PtInGa4 (P21/m) was studied in r²SCAN, where its energy above hull equals 76 meV/atom, its cohesive energy equals 3.48 eV/atom, its states at Fermi level equals 0.30 per eV per atom, its unenhanced Sommerfeld coefficient equals 4.26 mJ/(mol K²), its density equals 8.82 g/cm³ and its formation energy with spin-orbit coupling equals -0.239 eV/atom.